r2SCAN run on sodium orthogermanate (Na4GeO4) in P1, no. 1, no spin finished: volume = 14.4 Å³ per atom
VASP (PBEsol with hybrid band edges) run on 750 °C-grown Ge_(1−x)Si_x:Ga (x = 50%, Ga concentration 10^17.9 cm⁻³) finished: log10 of the holes per cm³ = 17.80, supersaturation = -0.739 eV
HSE06 run on HfGe2SiO8 in Pmmm finished: calculated band gap = 3.37 eV
r2SCAN run on Re3Ni in P63/mmc, no. 194 finished: volume = 13.6 Å³ per atom
r2SCAN run on LuNbO4 in I41/amd finished: calculated smallest direct gap = 4.481 eV
PBE run on NaCrF3 in P-1, no. 2 finished: density = 3.21 g/cm³, energy above competing phases = 130 meV/atom, cohesive energy = 4.17 eV/atom
PBEsol run on Ti4C3N in Pm-3m, no. 221 finished: density of states within about 0.4 eV of the Fermi level = 0.230 states/eV per atom, shear modulus (Hill average) = 208.1 GPa, Young's modulus (Hill average) = 499.9 GPa, highest zone-centre vibration of the computed cell = 605.4 cm⁻¹, energy of mixing from TiC and TiN in the Fm-3m structure = -31.90 meV/atom, Poisson's ratio (Hill average) = 0.201
r2SCAN run on Hf3Co2IrSn3 in P-62m finished: density = 12.27 g/cm³, energy above competing phases = 51 meV/atom, cohesive energy = 5.52 eV/atom, states at Fermi level = 0.21 per eV per atom
PBE run on Li6NH3 in C2/c finished: density = 0.92 g/cm³, cohesive energy = 2.51 eV/atom
r2SCAN+rVV10 run on Ag3TeI in Cc, no. 9 finished: volume = 26.4 Å³ per atom
r2SCAN+U run on MnPdF4 in P-421m, no. 113 finished: largest atomic moment = 4.23 μB, magnetisation = 0.00 T, lead of parallel spins over the best other order = -7 meV per magnetic atom
PBEsol run on MoAl2 in P4/mmm finished: volume = 18.7 Å³ per atom
r2SCAN run on Li3CoN2 in Immm, no. 71 finished: volume = 9.1 Å³ per atom
r2SCAN run on KB3H in I4/mmm finished: density = 1.84 g/cm³, energy above competing phases = -94 meV/atom, cohesive energy = 4.66 eV/atom
r2SCAN run on B2 CoAl in Pm-3m finished: density of states within about 0.2 eV of the Fermi level = 0.344 states/eV per atom, Drude plasma energy (mean over directions) = 3.815 eV, resistivity times mean free path, ρλ (mean over directions) = 19.51 10⁻¹⁶ Ω m²
r2SCAN run on KPbF3 in R3c, no. 161 finished: volume = 19.2 Å³ per atom
PBE run on HoMn4As12 in Im-3, no. 204 finished: formation energy = -0.27 eV per atom
r2SCAN run on CoRhO3 in R-3, no. 148 finished: calculated least direct gap = 1.20 eV
r2SCAN run on Ta2VO4 in Pnnm, no. 58 finished: density = 9.90 g/cm³, energy above competing phases = 83 meV/atom, cohesive energy = 7.04 eV/atom
r2SCAN run on C12A7 (Ca12Al14O33) in P1, no. 1 finished: density = 2.68 g/cm³, energy above competing phases = 15 meV/atom, cohesive energy = 6.16 eV/atom [measured: Ca12Al14O33 (cubic, I-43d): density 2.69 g/cm³ (may contain some hydroxyl)]
r2SCAN run on Mn3IrH in R-3m finished: net magnetic moment = 0.00 μB per atom
r2SCAN run on BiRhO3 in R3c, no. 161 finished: density = 9.65 g/cm³, energy above competing phases = 37 meV/atom, cohesive energy = 4.31 eV/atom
r2SCAN+U run on CoFeF6 in P-1, no. 2 finished: density = 3.84 g/cm³, energy above competing phases = 2 meV/atom
SevenNet-l3i5 (machine-learned potential) run on alpha-diplatinum silicide, +2.25% shear strain between [100] and [001] (remark: doubtful: this method may have relaxed the cell to another structure than the given one) finished: energy relative to the unstrained cell = 0.720 meV/atom, shear stress = 0.655 GPa